DFT results

## N₆OP₄ in Pnnm, C_{N}, 4g (0.1, 0.14, 0)
r²SCAN with HSE06 band edges results
remark: further charges may be stable
zero phonon line (electron capture at charge 0): 3.81 eV
relaxation energy (electron capture at charge 0): 0.95 eV
mean phonon energy (electron capture at charge 0): 111 meV
classical barrier to nonradiative capture (electron capture at charge 0): 2.17 eV
emission peak if radiative (electron capture at charge 0): 2.87 eV
emission width at 300 K (electron capture at charge 0): 0.78 eV

## brannerite-type ZnV2O6 in C2/m, Al on Zn's site
r²SCAN with HSE06 band edges results
remark: further charges may be stable
zero phonon line (hole capture at charge 0): 3.11 eV
mean phonon energy (hole capture at charge 0): 86 meV
emission peak if radiative (hole capture at charge 0): 2.59 eV

## Ca₂P₂Sr in P3̄m1, Mn_{Ca}
r²SCAN+rVV10 with HSE06 band edges results
zero phonon line (electron capture at charge +1): 2.01 eV
relaxation energy (electron capture at charge +1): 0.32 eV
mean phonon energy (electron capture at charge +1): 26 meV
emission peak if radiative (electron capture at charge +1): 1.69 eV

## La₄O₇S₃Si₂ in I4₁/amd, v_{O}, Wyck. 16h, x/a = 0, y/b = 0.03, z/c = 0.17
r²SCAN with HSE06 band edges results
remark: further charges may be stable
zero phonon line (electron capture at charge +1): 2.19 eV

## AsInSe₃ in C2/m, Sn_{As}
r²SCAN+rVV10 with HSE06 band edges results
remark: further charges may be stable
zero phonon line (electron capture at charge 0): 0.49 eV
relaxation energy (electron capture at charge 0): 0.45 eV
mean phonon energy (electron capture at charge 0): 17 meV
lower bound on the Huang Rhys factor (electron capture at charge 0): 26.4
classical barrier to nonradiative capture (electron capture at charge 0): 0.00 eV

## α-HgS, Cl_{S}
r²SCAN+rVV10 with HSE06 band edges results
zero phonon line (hole capture at charge -1): 1.34 eV
relaxation energy (hole capture at charge -1): 0.86 eV
mean phonon energy (hole capture at charge -1): 11 meV
classical barrier to nonradiative capture (hole capture at charge -1): 0.07 eV

## CsCdBr3 in P63/mmc, interstitial Cd
r²SCAN+rVV10 with HSE06 band edges results
remark: further charges may be stable
zero phonon line (hole capture at charge +1): 2.32 eV
relaxation energy (hole capture at charge +1): 1.02 eV
mean phonon energy (hole capture at charge +1): 15 meV
lower bound on the Huang Rhys factor (hole capture at charge +1): 66.7
classical barrier to nonradiative capture (hole capture at charge +1): 0.41 eV
emission peak if radiative (hole capture at charge +1): 1.30 eV

## B3 MgS, Mn_{Mg}
r²SCAN with HSE06 band edges results
zero phonon line (electron capture at charge +1): 3.81 eV
relaxation energy (electron capture at charge +1): 0.55 eV
mean phonon energy (electron capture at charge +1): 40 meV
emission peak if radiative (electron capture at charge +1): 3.26 eV

## Al4CO4 in Cmc21, interstitial C
r²SCAN with HSE06 band edges results
zero phonon line (hole capture at charge 0): 2.88 eV
relaxation energy (hole capture at charge 0): 1.21 eV
mean phonon energy (hole capture at charge 0): 100 meV
lower bound on the Huang Rhys factor (hole capture at charge 0): 12.1
classical barrier to nonradiative capture (hole capture at charge 0): 0.58 eV
emission peak if radiative (hole capture at charge 0): 1.67 eV

## Sr2MgUO6 in P21/c, N on O's site, site 4e at 0.18 0.21 0.46
r²SCAN with HSE06 band edges results
remark: further charges may be stable
zero phonon line (electron capture at charge 0): 2.11 eV
relaxation energy (electron capture at charge 0): 0.68 eV
mean phonon energy (electron capture at charge 0): 70 meV
lower bound on the Huang Rhys factor (electron capture at charge 0): 9.7
classical barrier to nonradiative capture (electron capture at charge 0): 0.76 eV
emission peak if radiative (electron capture at charge 0): 1.44 eV

## LaPS₄ in I4₁/acd, Ca_{La}, Wyckoff position 8a (0, 0.25, 0.38)
r²SCAN+rVV10 with HSE06 band edges results
zero phonon line (electron capture at charge 0): 2.72 eV
relaxation energy (electron capture at charge 0): 0.77 eV
mean phonon energy (electron capture at charge 0): 34 meV
lower bound on the Huang Rhys factor (electron capture at charge 0): 22.4
classical barrier to nonradiative capture (electron capture at charge 0): 1.24 eV
emission peak if radiative (electron capture at charge 0): 1.95 eV

## ZrNBr in R-3m, C on N's site
r²SCAN+rVV10 with HSE06 band edges results
remark: further charges may be stable
zero phonon line (electron capture at charge 0): 1.47 eV
relaxation energy (electron capture at charge 0): 0.50 eV
mean phonon energy (electron capture at charge 0): 53 meV
lower bound on the Huang Rhys factor (electron capture at charge 0): 9.6
classical barrier to nonradiative capture (electron capture at charge 0): 0.46 eV
emission peak if radiative (electron capture at charge 0): 0.96 eV

## Na4MgTeO6 in C2, O vacancy, site 4c at 0.23 0.48 0.3
r²SCAN with HSE06 band edges results
remark: further charges may be stable
zero phonon line (hole capture at charge 0): 2.47 eV
mean phonon energy (hole capture at charge 0): 51 meV

## O₈SnSrV₂ in C2/c, Va_{O}, 8f lattice site located at 0.23, 0.23, 0.21
r²SCAN with HSE06 band edges results
zero phonon line (hole capture at charge +1): 2.71 eV
relaxation energy (hole capture at charge +1): 1.10 eV
mean phonon energy (hole capture at charge +1): 77 meV
lower bound on the Huang Rhys factor (hole capture at charge +1): 14.3
classical barrier to nonradiative capture (hole capture at charge +1): 0.59 eV
emission peak if radiative (hole capture at charge +1): 1.61 eV

## BiCr₄O₁₄Rb in P2₁/c, Pb_{Bi}
r²SCAN with HSE06 band edges results
zero phonon line (electron capture at charge 0): 2.24 eV
relaxation energy (electron capture at charge 0): 0.85 eV
mean phonon energy (electron capture at charge 0): 65 meV
lower bound on the Huang Rhys factor (electron capture at charge 0): 13.1
classical barrier to nonradiative capture (electron capture at charge 0): 0.57 eV
emission peak if radiative (electron capture at charge 0): 1.39 eV

## Mg₂O₄Ti in P4₁22, Al_{Ti}
r²SCAN with HSE06 band edges results
zero phonon line (electron capture at charge 0): 4.03 eV
relaxation energy (electron capture at charge 0): 1.41 eV
mean phonon energy (electron capture at charge 0): 66 meV
lower bound on the Huang Rhys factor (electron capture at charge 0): 21.5
emission peak if radiative (electron capture at charge 0): 2.62 eV

## chalcopyrite AgGaSe₂ in I4̄2d, Seᵢ
r²SCAN+rVV10 with HSE06 band edges results
zero phonon line (electron capture at charge +1): 1.12 eV
relaxation energy (electron capture at charge +1): 0.09 eV
emission peak if radiative (electron capture at charge +1): 1.03 eV
emission width at 300 K (electron capture at charge +1): 0.16 eV

## 2H-S₂W, Cl_{S}
r²SCAN+rVV10 with HSE06 band edges results
zero phonon line (hole capture at charge 0): 1.12 eV
relaxation energy (hole capture at charge 0): 0.33 eV
mean phonon energy (hole capture at charge 0): 24 meV
lower bound on the Huang Rhys factor (hole capture at charge 0): 13.7
classical barrier to nonradiative capture (hole capture at charge 0): 0.48 eV
emission peak if radiative (hole capture at charge 0): 0.79 eV

## MgNa₆S₄ in P6₃mc, P_{S}, 2b site (1/3, 2/3, 0.06)
r²SCAN with HSE06 band edges results
zero phonon line (hole capture at charge -1): 1.88 eV
relaxation energy (hole capture at charge -1): 0.64 eV
mean phonon energy (hole capture at charge -1): 32 meV
lower bound on the Huang Rhys factor (hole capture at charge -1): 20.1
classical barrier to nonradiative capture (hole capture at charge -1): 0.60 eV
emission peak if radiative (hole capture at charge -1): 1.24 eV

## ClHOPb in C2/m, v_{H}
r²SCAN+rVV10 with HSE06 band edges results
remark: further charges may be stable
zero phonon line (electron capture at charge 0): 2.90 eV
relaxation energy (electron capture at charge 0): 1.04 eV
mean phonon energy (electron capture at charge 0): 27 meV
lower bound on the Huang Rhys factor (electron capture at charge 0): 38.2
classical barrier to nonradiative capture (electron capture at charge 0): 0.82 eV
emission peak if radiative (electron capture at charge 0): 1.85 eV

## Cd₃HgTe₄ in I4̄2m, Te_{Hg}
r²SCAN+rVV10 with HSE06 band edges results
remark: further charges may be stable
zero phonon line (electron capture at charge +1): 0.77 eV
relaxation energy (electron capture at charge +1): 0.44 eV
mean phonon energy (electron capture at charge +1): 13 meV
lower bound on the Huang Rhys factor (electron capture at charge +1): 33.9
classical barrier to nonradiative capture (electron capture at charge +1): 0.06 eV

## MoS₈W₃ in P6̄m2, v_{W}, Wyckoff position 1a (0, 0, 0)
r²SCAN+rVV10 with HSE06 band edges results
zero phonon line (hole capture at charge -2): 0.68 eV
relaxation energy (hole capture at charge -2): 0.05 eV
emission peak if radiative (hole capture at charge -2): 0.63 eV
emission width at 300 K (hole capture at charge -2): 0.12 eV

## AgInO₈W₂ in P2/c, Oᵢ
r²SCAN with HSE06 band edges results
remark: further charges may be stable
zero phonon line (hole capture at charge -2): 2.00 eV

## H₁₀Mg₃Rb₄ in Cmce, Cuᵢ
r²SCAN with HSE06 band edges results
remark: further charges may be stable
zero phonon line (hole capture at charge 0): 3.46 eV
relaxation energy (hole capture at charge 0): 1.77 eV
emission peak if radiative (hole capture at charge 0): 1.69 eV
emission width at 300 K (hole capture at charge 0): 0.86 eV